DFT results

ZrTi3Ag4In4 [P-43m]
functional: PET-MAD-S 1.6 (machine-learned potential)
unit cell volume: 257.8 Å³
number of formula units Z: 1

ZrTaC2 [P4/mmm]
functional: PET-MAD-S 1.6 (machine-learned potential)
unit cell volume (Z = 1): 48.08 Å³

VGeO4 [I-4, #82]
functional: r2SCAN meta-GGA
conventional cell volume: 213.6 Å³
number of formula units Z: 2

Zn3In2S6 [P3m1, #156]
functional: HSE06 hybrid DFT
unit cell volume (Z = 1): 239.4 Å³